{"compound": "Ag2Ni3Ba", "space_group": "P6/mmm, #191", "method": "HSE06", "remark": "doubtful: a missing or small moment may come from starting with too little spin, or none", "electronic density of states near the Fermi level (within about 0.2 eV) [states/eV per atom]": 0.407, "isotropic shear modulus μ (Hill approximation) [GPa]": 37.09, "Hill-averaged Young's modulus [GPa]": 96.93, "c11 [GPa]": 123.4, "c12 [GPa]": 60.97, "c13 [GPa]": 54.33}
{"compound": "AuRb3Si4", "space_group": "Pmmn, #59", "method": "r2SCAN", "lattice vibrational free energy at 50 K [meV/atom]": 28, "lattice vibrational free energy at 100 K [meV/atom]": 21, "lattice vibrational free energy at 200 K [meV/atom]": -6, "lattice vibrational free energy at 298 K [meV/atom]": -43, "lattice vibrational free energy at 600 K [meV/atom]": -200, "lattice vibrational free energy at 1000 K [meV/atom]": -467}
{"compound": "IrSnSe3", "space_group": "P21/m, #11", "method": "r²SCAN+rVV10", "volume [Å³/atom]": 23.0}
{"compound": "film of trigonal Sc2C(10-10) on monoclinic YTaO4(001)", "method": "r²SCAN+rVV10", "remark": "this method failed a lab check: work of separation", "work per unit area to separate the interface into two free surfaces [J/m^2]": 1.54}